CsRbZnSn (space group Ama2, orthorhombic) | r2SCAN | total magnetic moment per atom: 0.00 μB/atom
Mn$_2$AlB$_2$ MAB phase | PBEsol | lowest zone-centre optic mode frequency (negative when imaginary): 220.7 cm⁻¹
Ba$_2$VO$_4$ (space group I4/mmm, tetragonal), biaxially strained by +3% in the (100) plane | MACE-MPA-0 (machine-learned potential) | lowest zone-centre optic mode frequency (negative when imaginary): 60.42 cm⁻¹
C2/m NbSb2(001) on Pm-3m SrTiO3(100) | r²SCAN+rVV10 (remark: this method failed a lab check: work of separation) | interfacial work of separation: 1.95 J m-2
Ca$_6$ZnGa (space group I4/mmm, tetragonal) | SG4 (remark: doubtful: it includes the strain energy of another functional's geometry) | ΔH$_f$: -0.16 eV/atom
amorphous Ti54Ta46 oxide | r2SCAN (remark: a learned potential made the glass) | static dielectric constant ε$_0$: 23.538
C$_9$H$_{10}$BrNO (space group Cc, monoclinic) | r²SCAN+rVV10 | main component V$_{zz}$ of the EFG tensor at O: 15.9 ×10²¹ V/m² | oxygen electric field gradient (EFG) asymmetry parameter: 0.92 | magnitude of the O quadrupole coupling constant: 9.82 MHz | highest pure quadrupole resonance frequency of oxygen: 2.63 MHz | main component V$_{zz}$ of the EFG tensor at N: -8.06 ×10²¹ V/m² | nitrogen electric field gradient (EFG) asymmetry parameter: 0.24
Mo$_2$WB$_2$ (space group P4/mbm, tetragonal) | r2SCAN | ab-plane electron-phonon resistivity at 300 K: 20.36 micro-ohm cm | ρ$_c$ (phonon-limited, 300 K): 28.93 micro-ohm cm | EPC constant λ: 0.743 | electronic mean free path at T = 300 K: 4.294 nm
YPt$_3$/AlSb(001) | r²SCAN with HSE06 band edges (remark: this method failed its lab check) | n-type SBH: 0.80 eV | p-type SBH: 0.77 eV
Zr$_4$W$_3$Re$_5$ (space group R$\bar{3}$m, rhombohedral) | r2SCAN | theoretical bandgap: 0.00 eV
AgMgP$_2$O$_7$ (space group C2, monoclinic) | r²SCAN and HSE06 (remark: signs depend on the cell's orientation) | piezoelectric constant d14: -9.1 pC/N | piezoelectric constant d16: 2.6 pC/N | piezoelectric constant d21: -0.9 pC/N | piezoelectric constant d22: -0.7 pC/N | piezoelectric constant d23: 1.3 pC/N | piezoelectric constant d25: 1.6 pC/N
Ba$_2$Ag$_5$In$_5$ (space group Pmmm, orthorhombic) | r2SCAN | average volume of barium atoms by Bader partitioning: 29.0 Å³ | average volume of silver atoms by Bader partitioning: 24.6 Å³ | average volume of indium atoms by Bader partitioning: 24.9 Å³
amorphous 57.3ZrO$_2$-38.5SiO$_2$-4.2La$_2$O$_3$ (mol%) | r²SCAN+rVV10 (remark: a learned potential made the glass) | mean Born charge of La: 4.21 e | mean Born charge of O: -2.23 e | mean Born charge of Si: 3.56 e | mean Born charge of Zr: 4.95 e
4H-SiC (space group P6$_3$mc, hexagonal), Ni$_{\mathrm{i}}$ center | HSE06 (remark: further charges may be stable) | (+/2+) defect level above the top of the valence band: 0.41 eV | (+/2+) defect level below the bottom of the conduction band: 2.74 eV | (0/+) defect level above the top of the valence band: 0.67 eV | (0/+) defect level below the bottom of the conduction band: 2.47 eV
Mo$_3$Sr in contact with a-HfSiO$_4$ | r²SCAN with HSE06 band edges (remark: a learned potential made the glass; doubtful) | p-type SBH: 5.158 eV
TiPt$_2$Se$_5$Te (space group Cm, monoclinic), at 6 GPa | r²SCAN+D3(BJ) | atomic volume: 20.7 Å³ per atom
La$_2$Cu$_4$AuSi$_3$ (space group P$\bar{4}$m2, tetragonal) | r2SCAN | ΔH$_f$: -0.52 eV/atom
Y$_2$Rh$_4$IrB$_4$ (space group Fmmm, orthorhombic) | r2SCAN | ω$_p$: 3.10 eV | Fermi-surface rms average of v$_F$: 4.12 ×10⁵ m/s | λ × ρ$_0$: 22.6 ×10⁻¹⁶ Ω m² | minimum plasma frequency: 2.72 eV | plasma frequency along the direction where it is highest: 3.70 eV | ρ$_{0λ}$ along the best axis: 16.8 ×10⁻¹⁶ Ω m²
NiRh$_4$Zn$_5$ (space group P4/mmm, tetragonal) | r2SCAN | phonon energy at which the cumulative resistivity at 77 K reaches 50% of its total: 13 meV
Sc3Mg4In (space group Immm) | r2SCAN | average volume of scandium atoms by Bader partitioning: 17.5 Å³ | average volume of magnesium atoms by Bader partitioning: 21.7 Å³ | average volume of indium atoms by Bader partitioning: 42.9 Å³
Rb$_2$CoF$_4$ (space group I4/mmm, tetragonal) | HSE06 | theoretical minimum direct band gap: 5.10 eV
Ba$_9$Nb$_2$O(CN$_2$)N$_8$ (space group P$\bar{1}$, triclinic) | r²SCAN+SOC | VB spin splitting: 0.00 meV | spin-splitting parameter α of the valence band: 0.00 eV Å | conduction-band spin splitting: 0.00 meV | k-linear conduction-band spin-splitting coefficient: 0.00 eV Å
BaPt$_2$SnBi (space group P2$_1$/m, monoclinic) | r²SCAN+rVV10 | 11 component of the elastic stiffness tensor in Voigt notation: 135 GPa | 12 component of the elastic stiffness tensor in Voigt notation: 74.6 GPa | 13 component of the elastic stiffness tensor in Voigt notation: 72.5 GPa | 23 component of the elastic stiffness tensor in Voigt notation: 71.4 GPa | 33 component of the elastic stiffness tensor in Voigt notation: 120 GPa
InV$_3$O$_9$ (space group C2/c, monoclinic) | r²SCAN+U | G-modulus: 21 GPa | E-modulus: 52 GPa